formula & symmetry & method & result \\
\hline
Yb-Ni-Ga compound YbNiGa4 & Cmcm & r2SCAN & energy above the convex hull 0.0 meV/atom; cohesion energy 3.53 eV per atom; density of states at the Fermi level 0.37 per eV per atom; γ_band 5.22 mJ/(mol K²); D_calc 8.50 g/cc; formation energy with SOC -0.534 eV per atom \\
zirconium copper silicide Zr2CuSi4 & Cmcm & r2SCAN & energy above the convex hull 6 meV/atom; cohesion energy 5.45 eV per atom; density of states at the Fermi level 0.27 per eV per atom; γ_band 4.48 mJ/(mol K²); D_calc 5.31 g/cc \\
TaSiSe & P4/nmm & r2SCAN+rVV10 & energy above the convex hull 70 meV/atom; cohesion energy 5.93 eV per atom; density of states at the Fermi level 0.36 per eV per atom; γ_band 2.58 mJ/(mol K²); D_calc 8.65 g/cc; formation energy with SOC -0.638 eV per atom \\
Mo-Ru-Al compound MoRu6Al5 & Immm & r2SCAN & energy above the convex hull 0.0 meV/atom; cohesion energy 5.78 eV per atom; density of states at the Fermi level 0.38 per eV per atom; γ_band 10.9 mJ/(mol K²); D_calc 8.57 g/cc \\
PdCu3Zn & C2/m & r2SCAN & energy above the convex hull 95 meV/atom; cohesion energy 3.59 eV per atom; density of states at the Fermi level 0.30 per eV per atom; γ_band 3.50 mJ/(mol K²); D_calc 9.56 g/cc \\
W-Cr-Pt compound WCr2Pt8 & Immm & r2SCAN & energy above the convex hull 74 meV/atom; cohesion energy 5.77 eV per atom; density of states at the Fermi level 0.54 per eV per atom; γ_band 13.9 mJ/(mol K²); D_calc 17.77 g/cc; formation energy with SOC -0.254 eV per atom \\
Ag-Sn compound AgSn5 & Cmmm & r2SCAN & energy above the convex hull 239 meV/atom; cohesion energy 2.96 eV per atom; density of states at the Fermi level 0.50 per eV per atom; γ_band 7.08 mJ/(mol K²); D_calc 7.50 g/cc; formation energy with SOC 0.245 eV per atom \\
Li2TiTaIr2Ga2 & P-4m2 & r2SCAN & energy above the convex hull 0.0 meV/atom; cohesion energy 5.14 eV per atom; density of states at the Fermi level 0.81 per eV per atom; γ_band 15.36 mJ/(mol K²); D_calc 11.24 g/cc; formation energy with SOC -0.679 eV per atom \\
Nb14RhZn & Cmmm & r2SCAN & energy above the convex hull 39 meV/atom; cohesion energy 6.13 eV per atom; density of states at the Fermi level 0.85 per eV per atom; γ_band 32.0 mJ/(mol K²); D_calc 8.72 g/cc \\
Hf2PbC (hafnium lead carbide) & P6_3/mmc & r2SCAN & energy above the convex hull 0.0 meV/atom; cohesion energy 6.51 eV per atom; density of states at the Fermi level 0.36 per eV per atom; γ_band 3.40 mJ/(mol K²); D_calc 13.32 g/cc; formation energy with SOC -0.731 eV per atom \\
strontium tin germanide Sr2Sn3Ge & Pmm2 & r2SCAN & energy above the convex hull 113 meV/atom; cohesion energy 3.36 eV per atom; density of states at the Fermi level 0.33 per eV per atom; γ_band 4.68 mJ/(mol K²); D_calc 5.30 g/cc; formation energy with SOC -0.484 eV per atom \\
barium nickel antimonide BaNiSb2 & Fmm2 & r2SCAN+rVV10 & energy above the convex hull 70 meV/atom; cohesion energy 3.86 eV per atom; density of states at the Fermi level 0.57 per eV per atom; γ_band 5.36 mJ/(mol K²); D_calc 6.49 g/cc; formation energy with SOC -0.679 eV per atom \\